Simulation summary

r2SCAN+SOC run on hexagonal BaCaAs2 in P-62m, mobile electrons (remark: The undoped crystal's own electrons and holes change the coefficient by 10 μV/K or more up to 10¹⁸ per cm³ at 300 K, up to 10¹⁹ at 600 K and up to 10²⁰ at 900 K, and the second set's often at heavier doping and lower temperature too. Those values hang on the gap, and on giving electrons and holes the same relaxation time. r2SCAN usually makes a gap too narrow. HSE06 gives these bands a gap of 0.46 eV) finished: Seebeck coefficient at 600 K and a carrier concentration of 1e+18 cm⁻³ = -196 μV K⁻¹, Seebeck coefficient at 600 K and a carrier concentration of 1e+19 cm⁻³ = -246 μV K⁻¹, Seebeck coefficient at 600 K and a carrier concentration of 1e+20 cm⁻³ = -217 μV K⁻¹, Seebeck coefficient at 600 K and a carrier concentration of 1e+21 cm⁻³ = -33 μV K⁻¹
HSE06 run on monoclinic Ba2MgF6 in P21/c finished: theoretical direct gap E_g^dir = 9.19 eV, theoretical E_g^SOC = 9.09 eV
r2SCAN+rVV10, for the best-conducting or the mean polarisation run on La2Te in Pnma, wavelength: 633, thickness: 10 (remark: above a zero of ε1 at 0.27 eV that is too damped to count) finished: lowest plasmon energy (best-conducting or mean polarization) = 12.22 eV
r2SCAN+rVV10 with HSE06 band edges run on Aea2 Si2CN4(100) on Pm-3m CsPbF3(100), fit 2 finished: valence band offset of Si2CN4 with respect to CsPbF3 = -0.690 eV, conduction band offset of Si2CN4 with respect to CsPbF3 = 2.32 eV
r²SCAN run on tetragonal Zr2FeZn in P4/mmm finished: reflectance (λ = 450 nm) = 51 %, reflectance (λ = 550 nm) = 51 %, reflectance (λ = 633 nm) = 49 %, reflectance (λ = 650 nm) = 49 %
r2SCAN+SOC run on orthorhombic Na3TlO2 in Pnma, positive charge carriers (holes) finished: peak τ-scaled power factor σS²/τ at 300 K = 11 ×10¹⁰ W/(m K² s), peak τ-scaled power factor σS²/τ at 600 K = 19 ×10¹⁰ W/(m K² s), peak τ-scaled power factor σS²/τ at 900 K = 24 ×10¹⁰ W/(m K² s)
r2SCAN+rVV10 run on rhombohedral HgSn4Se8 in R-3m finished: Hg 5d projected DOS at the Fermi level (states/eV per Hg atom) = 0.014, Sn 5s projected DOS at the Fermi level (states/eV per Sn atom) = 0.23, Sn 5p projected DOS at the Fermi level (states/eV per Sn atom) = 0.039, Se 4p projected DOS at the Fermi level (states/eV per Se atom) = 0.21
r²SCAN run on ZrPdGe in Pnma (remark: metallic, and in good metals electrons carry most of the heat) finished: Pugh's ratio B/G = 1.95, longitudinal sound velocity = 5.57 km s⁻¹, transverse sound velocity = 3.08 km s⁻¹, average sound velocity = 3.43 km s⁻¹, Debye temperature θ_D = 396 K, lower limit of lattice thermal conductivity = 0.98 W/(m·K)
r2SCAN+rVV10 run on orthorhombic La3C2I3 in C2221 finished: formation energy from the elements = -1.26 eV atom⁻¹
HSE06 run on rhombohedral Hf2Ta5NbC6 in R3m, dopants far apart finished: N(E) within ~0.4 eV of E_F = 0.322 states/eV per atom
r2SCAN+rVV10 run on rhombohedral AgIn4SbSe8 in R3m (remark: may be too low, without LO-TO splitting) finished: high-frequency edge of the phonon DOS = 225 cm^-1
r²SCAN run on orthorhombic CaRhO3 in Cmcm, face: (0 1 0) finished: surface energy of the most stable (010) termination = 1.43 J m-2, work function of the most stable (010) termination = 3.59 eV